Computed values

Calculations on AlVO4 [F-43m] (+2% biaxial strain in the (001) plane) with CHGNet 0.3.0 (machine-learned potential) yield a lowest Γ-point phonon frequency excluding acoustic modes (imaginary reported as negative) of -84.43 cm-1.